| Formula | Space group | System | Method | Remark | Result |
|---|---|---|---|---|---|
| Ir9HgSn8Bi2 | R-3m | - | r2SCAN meta-GGA | - | density 13.05 g/cm³; cohesive energy 4.94 eV/atom; states at Fermi level 0.394 per eV per atom |
| Ti2PdSn | I4/mmm | - | r2SCAN meta-GGA | - | density 7.72 g/cm³ |
| CeMo6S8 | R-3 | - | r2SCAN meta-GGA | - | density 5.79 g/cm³ |
| C16H22Br6F2N2Pb | P-1 | - | HSE06+D3 | - | density 2.558 g/cm³; mean distance to the nearest neighbour 1.332 Å; lattice constant a 7.348 Å; lattice constant b 8.190 Å; lattice constant c 11.15 Å; mean distance from the Pb site to its 6 nearest neighbours 2.705 Å |
| CuNi3O4 | Fmmm | - | r2SCAN meta-GGA | - | density 6.350 g/cm³; mean distance to the nearest neighbour 1.872 Å; lattice constant a 5.546 Å; lattice constant b 5.729 Å; lattice constant c 9.995 Å; mean distance from Cu to its 4 nearest neighbours 1.938 Å |
| amorphous Ge5S48Te47 | - | - | r2SCAN+rVV10 | a learned potential made the glass | density 4.26 g/cm³ |
| MgZrNi2 | P4/mmm | P4/mmm order with 67% unlike pairs | r2SCAN meta-GGA | - | density 6.427 g/cm³; mean distance to the nearest neighbour 2.694 Å |
| Al3VO6 | R3 | - | r2SCAN+U | - | density 4.23 g/cm³; energy above competing phases 31 meV/atom |
| Ge0.42Sb0.07Te0.3Se0.21 glass | - | - | r2SCAN+rVV10 | a learned potential made the glass | density 5.341 g/cm³; Young's modulus 28.609 GPa; mean coordination 2.923; mean bond length 2.651 Å; formation energy -0.017 eV/atom |
| TiTc2Se | P4/nmm | - | r2SCAN meta-GGA | - | density 7.91 g/cm³; energy above competing phases 166 meV/atom; cohesive energy 5.44 eV/atom; states at Fermi level 0.52 per eV per atom |
| non-crystalline Fe0.76Nb0.1B0.14 | - | - | r2SCAN meta-GGA | a learned potential made the glass | density 7.599 g/cm³; mean coordination 12.275; mean bond length 2.549 Å; formation energy 0.065 eV/atom |
| MoCu | Pmma | - | r2SCAN meta-GGA | - | density 9.695 g/cm³; mean distance to the nearest neighbour 2.603 Å; lattice constant a 4.367 Å; lattice constant b 2.628 Å; lattice constant c 4.760 Å; mean distance from the Cu site to its 12 nearest neighbours 2.681 Å |